Computed values

formula; space group; method; interband ε_2 averaged over 800–2500 nm
ScAsSe; No. 139; r2SCAN; 8.8